Calculated properties

hybrid DFT (HSE06) run on Sn2HgCdNa4Se8 [P-42m, tetragonal] finished: conventional cell volume (16 atoms) = 413.3 Å³, volume per atom = 25.83 Å³
DFT (PBE) run on intermetallic CrVPt2Cd2 [Cm, monoclinic] finished: conventional cell volume = 240.5 Å³, number of atoms in the cell = 12
MACE-MPA-0 (machine-learned potential) run on ScMn2Ga4 [I4/mmm] finished: conventional cell volume (Z = 2) = 215.7 Å³, volume per atom = 15.41 Å³
PET-OMat-S (machine-learned potential) run on In [I4/mmm] finished: conventional cell volume (2 atoms) = 54.92 Å³, volume per atom = 27.46 Å³
PET-OMat-S (machine-learned potential) run on lithium scandium arsenide (Li3ScAs2) [P-3m1, trigonal] finished: conventional cell volume = 96.75 Å³, number of formula units Z = 1, volume per atom = 16.13 Å³
r²SCAN+D3(BJ) run on C2H6Se6 [P2_1/c, monoclinic] finished: conventional cell volume = 520.4 Å³, number of atoms in the cell = 28, volume per atom = 18.59 Å³
DFT (r2SCAN) run on chromium arsenate [Cmcm, orthorhombic] finished: conventional cell volume = 265.9 Å³, number of atoms in the cell = 24, volume per atom = 11.08 Å³
r²SCAN-L run on intermetallic V2Os [P-3m1, trigonal] finished: conventional cell volume = 80.90 Å³, number of atoms in the cell = 6
MACE-MPA-0 (machine-learned potential) run on NiCdPCl [I-4m2, tetragonal] finished: conventional cell volume (Z = 4) = 325.2 Å³
DFT (r2SCAN) run on calcium ytterbium tantalum oxide (Ca2YbTaO6) [P2_1/c, monoclinic] finished: conventional cell volume = 256.8 Å³, number of atoms in the cell = 20
DFT (PBEsol) run on 9R-barium ruthenate [R-3m, rhombohedral] finished: conventional cell volume (hexagonal axes) = 603.3 Å³, number of formula units Z = 9, volume per atom = 13.41 Å³
SevenNet-l3i5 (machine-learned potential) run on cesium indium titanium oxide (CsInTi2O6) [P4/mmm, tetragonal] finished: conventional cell volume (Z = 1) = 125.1 Å³
rev-vdW-DF2 run on zinc tin carbide (Zn2SnC2) [Imm2, orthorhombic] finished: conventional cell volume = 314.9 Å³, number of atoms in the cell = 20, volume per atom = 15.75 Å³
HSE06+D3 run on C6H10O6 [C2, monoclinic] finished: conventional cell volume (44 atoms) = 384.9 Å³, volume per atom = 8.749 Å³
MACE-MPA-0 (machine-learned potential) run on intermetallic ZrPtGa [P-62m, hexagonal] finished: conventional cell volume = 160.8 Å³, number of formula units Z = 3, volume per atom = 17.87 Å³
RPBE run on SrHg [Pm-3m] finished: conventional cell volume (Z = 1) = 60.52 Å³
SevenNet-l3i5 (machine-learned potential) run on gold aluminum selenide (AuAlSe2) [P3m1, trigonal] finished: conventional cell volume (4 atoms) = 103.9 Å³
DFT (PBEsol) run on SnO2 [Pnma] finished: conventional cell volume = 329.8 Å³, number of formula units Z = 8, volume per atom = 13.74 Å³
hybrid DFT (HSE06) run on zinc-blende SnSi finished: conventional cell volume = 217.3 Å³, number of formula units Z = 4
SevenNet-0 (machine-learned potential) run on neodymium palladium oxide (Nd2PdO4) [I4/mmm, tetragonal] finished: conventional cell volume (14 atoms) = 204.1 Å³
BLYP run on zirconium titanium cobalt antimonide (ZrTiCo2Sb2) [P-4m2, tetragonal] finished: conventional cell volume (6 atoms) = 113.1 Å³
DFT (PBEsol) run on calcium sulfide [P6_3/mmc, hexagonal] finished: conventional cell volume (Z = 2) = 109.5 Å³
DFT (r2SCAN) run on Ga7Sb3As4 [R3m, rhombohedral] finished: conventional cell volume (hexagonal axes) = 1064 Å³, number of formula units Z = 3
hybrid DFT (HSE06) run on TaMo2N3 [R32] finished: conventional cell volume (hexagonal axes, Z = 3) = 182.5 Å³